Q: What does HSE06 hybrid DFT give for a Si-on-Al substitution complexed with a Ga-on-Al substitution in w-aluminium nitride?
A: The spin magnetic moment in the +1 charge state is 0 μ_B and the spin magnetic moment in the -1 charge state is 0 μ_B.